{"formula": "SnGe7C2", "sg": "I-4m2, No. 119", "case": "uniaxial [100] strain of +1.5%, laterally clamped", "xc": "r2SCAN", "remark": "doubtful", "DOS within ~0.2 eV of E_F [states/eV per atom]": 0.146}
{"formula": "BaCaAs2", "sg": "P-6m2, No. 187", "xc": "vdW-DF3-opt1", "ΔE_f [eV per atom]": -1.1}
{"formula": "Ca2Rh3PtSn4", "sg": "P-4m2", "xc": "r2SCAN", "bulk modulus [GPa]": 105}
{"formula": "Ca2TiPt4Ge3", "sg": "P-4m2", "xc": "r2SCAN", "N(E_F) [per eV per atom]": 0.52}
{"formula": "Ga2AlBi3", "sg": "Pmm2, No. 25", "xc": "PBEsol", "ΔE_f [eV per atom]": 0.1}
{"formula": "Cu3AsSe4", "sg": "Pc, No. 7", "xc": "TM", "remark": "doubtful: it includes the strain energy of another functional's geometry", "total energy with respect to the I-42m-ordered phase [meV per atom]": 22.80}
{"formula": "Mn2ScTaO6", "sg": "P21/c", "xc": "r2SCAN+U shifted to the HSE06 gap", "optical absorption edge at 1 μm⁻¹ (direct transitions only) [eV]": 4.46, "theoretical excess of the optical onset over the energy gap [eV]": 0.17, "optical absorption edge at 10 μm⁻¹ (direct transitions only) [eV]": 4.85, "optical absorption coefficient for vertical transitions at a wavelength of 589 nm [per μm]": 0.00, "maximum theoretical PV efficiency for a 0.5-micrometer-thick absorber (direct absorption only) [%]": 0.0}
{"formula": "Y3RhCu3", "sg": "C2/m, No. 12", "xc": "r2SCAN", "reflectance at 450 nm [%]": 50, "reflectance at 550 nm [%]": 55, "reflectance at 633 nm [%]": 57, "reflectance at 650 nm [%]": 57}
{"formula": "Ag2SnTeS2", "sg": "Cmc21", "case": "(010) surface, ending in 2 Ag over 2 S, from the bulk band edges", "xc": "HSE06", "surface electron affinity [eV]": 4.8}
{"formula": "Sr3ScHf2O9", "sg": "P-3m1, No. 164", "xc": "r2SCAN", "N_4d(E_F) of Sr in states/(eV·Sr atom)": 0.029, "N_3d(E_F) of Sc in states/(eV·Sc atom)": 0.006, "N_5d(E_F) of Hf in states/(eV·Hf atom)": 0.005, "N_2p(E_F) of O in states/(eV·O atom)": 0.52}
{"formula": "MgMnTeO6", "sg": "P312, No. 149", "xc": "r2SCAN+U and HSE06", "single-crystal elastic constant C11 [GPa]": 322, "single-crystal elastic constant C12 [GPa]": 118, "single-crystal elastic constant C13 [GPa]": 63.5, "single-crystal elastic constant C33 [GPa]": 169, "single-crystal elastic constant C44 [GPa]": 58.2, "single-crystal elastic constant C15 [GPa]": 7.4}
{"formula": "Ra2GdAmO6", "sg": "Fm-3m", "xc": "r2SCAN", "magnetic moment [Bohr magnetons per atom]": 0.0}
{"formula": "BaLaBi2S6", "sg": "P2_1/c, No. 14", "xc": "r2SCAN+rVV10", "magnetic moment [Bohr magnetons per atom]": 0.0}
{"formula": "Ag2ZnSiTe4", "sg": "I-4, No. 82", "xc": "r2SCAN's bands fitted to HSE06's (with spin-orbit coupling)", "HSE06+SOC band gap of the bands used [eV]": 1.55}
{"formula": "Sr2MgSbAs", "sg": "Cmc2_1, No. 36", "xc": "r2SCAN + spin-orbit coupling", "σ/τ (undoped, 600 K) [×10¹⁸ per Ω m s]": 6e-05, "σ/τ (undoped, 900 K) [×10¹⁸ per Ω m s]": 0.0048}
{"formula": "Mn3Ta2O8", "sg": "I4_1/a, No. 88", "xc": "r2SCAN+U", "EFG tensor eigenvalue V_zz for Ta [×10²¹ V/m²]": 20.7, "η of the EFG at Ta": 0.25, "unsigned quadrupole coupling constant (QCC) of Ta [MHz]": 1584, "highest ν_NQR(Ta) [MHz]": 337}
{"formula": "Au2GaAlSe4", "sg": "I-4, No. 82", "xc": "r2SCAN+rVV10", "energy separation between the two highest valence bands [eV]": 0.22}
{"formula": "BiGeTe3", "sg": "P2_1/m, No. 11", "xc": "r2SCAN+rVV10", "Fermi-level DOS including spin-orbit effects [per eV per atom]": 0.35}
{"formula": "Rb3TaCl7", "sg": "P4/mbm, No. 127", "xc": "r2SCAN+rVV10", "minimum tantalum–chlorine bond distance d_min [Å]": 2.39, "minimum rubidium–chlorine bond distance d_min [Å]": 3.30}
{"formula": "Zr2Ga", "sg": "P-62m", "xc": "r2SCAN", "product of resistivity and electron mean free path along the least favourable axis [×10⁻¹⁶ Ω m²]": 47.7}
{"formula": "CaYRh", "sg": "I4mm, No. 107", "xc": "r2SCAN+rVV10", "single-crystal elastic constant C11 [GPa]": 96.2, "single-crystal elastic constant C12 [GPa]": 33.5, "single-crystal elastic constant C13 [GPa]": 28.2, "single-crystal elastic constant C33 [GPa]": 69.2, "single-crystal elastic constant C44 [GPa]": 18.7, "single-crystal elastic constant C66 [GPa]": 14.5}
{"formula": "K3Na3FeCl8", "sg": "C2/m, No. 12", "xc": "HSE06", "largest sphere-integrated Fe moment magnitude [μB]": 3.65}
{"formula": "Sr4Se3S", "sg": "R-3m, No. 166", "xc": "r2SCAN+rVV10 with HSE06 band edges", "Fermi-level limit for hole doping measured upward from the top of the valence band [eV]": -0.48, "n-type doping limit below the CBM [eV]": -1.38}
{"formula": "Cu8Al", "sg": "C2/m, No. 12", "xc": "r2SCAN", "remark": "doubtful: it includes the strain energy of another functional's geometry", "ΔE_f [eV per atom]": -0.1}